Calculated properties

| formula | space group | functional | result |
|---|---|---|---|
| B2 CsCl | - | r2SCAN+rVV10 | unit cell volume (2 atoms) 68.16 Å³ |
| HfZr2Se6 | P-3m1, #164 | r2SCAN+rVV10 | unit cell volume (Z = 1) 229.3 Å³; volume per atom 25.48 Å³ |
| zinc-blende ZnSe | F-43m | r2SCAN+rVV10 | unit cell volume (8 atoms) 179.4 Å³ |
| CoZnO2 | P3m1, #156 | rigid-ion Morse (force field) | unit cell volume (12 atoms) 141.5 Å³ |
| La2RhAu | R3m, #160 | MS-PBEl | unit cell volume (hexagonal axes) 332.4 Å³; number of formula units Z 3; volume per atom 27.70 Å³ |
| chalcopyrite LiGaSe2 | - | PET-MAD-S 1.6+D3(BJ) (machine-learned potential) | unit cell volume 365.9 Å³; number of atoms in the cell 16 |
| Sr2TaNbF14 | Pm, #6 | PBEsol | unit cell volume 235.7 Å³; number of formula units Z 1 |
| ZrCu4ZnAl2 | R-3m, #166 | r²SCAN | unit cell volume (hexagonal axes) 337.4 Å³; number of formula units Z 3 |
| NbGa | Cmmm, #65 | LDA | unit cell volume (4 atoms) 62.95 Å³; volume per atom 15.74 Å³ |
| Sc2SeTe2 | P-6m2, #187 | PET-OMat-S (machine-learned potential) | unit cell volume (5 atoms) 154.5 Å³; volume per atom 30.90 Å³ |
| Ti2O | Pbcn, #60 | r²SCAN | unit cell volume 144.6 Å³; number of formula units Z 4; volume per atom 12.05 Å³ |
| WCu3 | P4/mmm, #123 | r²SCAN | unit cell volume (Z = 1) 50.69 Å³ |
| Nb3Mo2Fe | Cmmm | r²SCAN | unit cell volume (Z = 4) 386.9 Å³ |
| AlV4Te8 | C2/m, #12 | r2SCAN+rVV10 | unit cell volume 658.8 Å³; number of formula units Z 2 |
| CaZn2 | Fd-3m, #227 | r²SCAN | unit cell volume (24 atoms) 469.4 Å³ |
| Ag2HgSnS3Se | Cm | r²SCAN | unit cell volume (16 atoms) 408.0 Å³; volume per atom 25.50 Å³ |
| WOCl4 | I4, #79 | vdW-DF3-opt2 | unit cell volume (12 atoms) 273.8 Å³ |
| Zr3Si3N8 | R-3m, #166 | PET-OMat-S (machine-learned potential) | unit cell volume (hexagonal axes) 470.4 Å³; number of formula units Z 3 |
| (SF3)(BF4) | P3_1, #144 | HSE06+D3 | unit cell volume 424.4 Å³; number of formula units Z 3; volume per atom 15.72 Å³ |
| Ta2MoN3 | R32, #155 | PET-MAD-S 1.6 (machine-learned potential) | unit cell volume (hexagonal axes) 189.4 Å³; number of formula units Z 3 |
| CuCrO2 | R-3m | revPBE+D3 | unit cell volume (hexagonal axes) 128.4 Å³; number of formula units Z 3; volume per atom 10.70 Å³ |
| Ti3NbB4 | Pm | MACE-MPA-0 (machine-learned potential) | unit cell volume (Z = 1) 86.49 Å³ |
| Li2MgSn | F-43m | revTPSS | unit cell volume (Z = 4) 311.2 Å³ |
| YNiC2 | Amm2 | RPBE | unit cell volume (8 atoms) 100.2 Å³; volume per atom 12.53 Å³ |